r2SCAN+rVV10 gives USbS4 [P2/m] an absolute value of the spin moment μS at the U site (SOC included) of 1.10 Bohr magnetons.
DFT-r2SCAN predicts that Tl2SrNb6Cl18 [#148] has a calculated Eg (direct) of 1.06 eV and a calculated band gap in the presence of spin-orbit coupling of 1.00 eV.
DFT-r2SCAN gives Sr2MgPtO6 [#148] a PDOS(EF) of strontium 4d orbitals per eV per atom of Sr of 0.061, a PDOS(EF) of platinum 5d orbitals per eV per atom of Pt of 1.07 and a PDOS(EF) of oxygen 2p orbitals per eV per atom of O of 0.33.
SevenNet-0+D3(BJ) (machine-learned potential) gives In2Ga2Se3Te [#8] (+2% (100) biaxial strain) a lowest optical-branch frequency at the BZ center (negative for an imaginary mode) of 21.80 cm-1.
r2SCANh predicts that LuMoO4 [#2] has a calculated Eg (direct) of 1.84 eV, a calculated band gap in the presence of spin-orbit coupling of 1.76 eV, a mass density of 7.44 g cm⁻³ and an E_compound − E_competing phases of 77 meV/atom.
DFT-r2SCAN gives BaAuIn [#189] an unscreened Drude ħω_p of 3.48 eV, a smallest principal value of unscreened ħω_p of 3.38 eV, a lowest-energy plasmon of 9.01 eV, a plasmonic FOM (−Re ε/Im ε) at 633 nm of 0.52, a total solar absorptance of an opaque surface of 41 % and a visible light transmission (VLT) through a 10 nm film of 39 %.
DFT-r2SCAN predicts that LiBa2ScSi2 [P-4m2] has a magnetic moment per atom of 0.0 Bohr magnetons per atom.
r2SCAN+U predicts that a MgNiP2O7(110) slab [#5] (on: cation) has an energy of adsorption of CO at a metal or metalloid ion site of -0.68 eV, an energy of adsorption of H2O at a metal or metalloid ion site of -1.13 eV and an E_ads(CO) − E_ads(H2O) on a metal or metalloid ion of 0.45 eV.
DFT-r2SCAN gives TiGe [#198] a formation enthalpy of -0.5 eV per atom.
DFT-r2SCAN predicts that Ta3WMo8 [#71] has an ε1 at 633 nm of -0.42 and an imaginary part of the dielectric constant at a wavelength of 633 nm of 25.
DFT-r2SCAN predicts that Nb4AlB [P4/mcc] has an ε1 at 633 nm of 2.6 and an imaginary part of the dielectric constant at a wavelength of 633 nm of 31.
DFT-r2SCAN gives Rh5In4Sn [#123] a calculated band gap Eg of 0.0 eV.
DFT-PBEsol gives LiInO2 [P3m1] (remark: doubtful) a mh* (harmonic average over directions) of 1.201 m_0.
r2SCAN+rVV10 predicts that BaBi3 [#221] (remark: has imaginary modes; without LO-TO splitting) has a highest phonon wavenumber at q = 0 (without LO–TO splitting) of 112 cm-1.
DFT-HSE06 gives the point defect V_O in amorphous Hf16.67Si16.67O66.67 (at.%) (remark: this method missed its lab check; a learned potential made the glass) a σ[ε_vert(+1→+2) − E_VBM] over sites of 0.74 eV, a σ[ε_vert(+1→0) − E_VBM] over sites of 0.54 eV, a σ[ε_vert(0→+1) − E_VBM] over sites of 1.02 eV, a σ[ε_vert(-1→0) − E_VBM] over sites of 0.70 eV and a σ[ε_vert(-2→-1) − E_VBM] over sites of 0.85 eV.
DFT-r2SCAN predicts that a neutral Ag vacancy in CaPd2Ag10 [Fmmm] (site 8d at 0.25 0 0.25, Ag-rich) has an E_f of 0.8 eV.
rigid-ion Morse (force field) gives MgNiO2 [I41/amd] (+2% biaxial strain in the (001) plane, other dimensions held) (remark: not the ground state; without LO-TO splitting) a highest phonon wavenumber at q = 0 (without LO–TO splitting) of 641 cm-1.
DFT-r2SCAN gives K4Ni(N3)6·2H2O [P-1] a convex hull distance ΔE_hull of 188 meV/atom, a cohesive energy of 3.97 eV per atom and a mass density of 2.14 g cm⁻³.
DFT-r2SCAN predicts that Ca2SnO4 [P-62m] has a magnetic moment per atom of 0.0 Bohr magnetons per atom.
DFT-r2SCAN predicts that SrPt2SnSb [#11] has a mass density of 10.3 g cm⁻³.
r2SCAN+U predicts that huntite-type GdFe3(BO3)4 has a me* of 33.00 m_0.
DFT-r2SCAN predicts that RbYMo2O8 [#164] has a Mo-site Vzz of 1.24 ×10²¹ V/m², an electric field gradient asymmetry η at the molybdenum nucleus of 0.00, a magnitude of e²qQ/h at the Mo site of 0.659 MHz and a highest Mo NQR frequency of 0.198 MHz.
r2SCAN+rVV10 predicts that TlPb2BiSe4 [#123] has a mass density of 8.37 g cm⁻³, an E_compound − E_competing phases of 95 meV/atom, a cohesive energy of 3.23 eV per atom and an electronic density of states at the Fermi level N(EF) of 0.21 per eV per atom.
PET-OMat-S (machine-learned potential) gives In3AlN3Sb [#156] a lowest optical-branch frequency at the BZ center (negative for an imaginary mode) of 43.59 cm-1.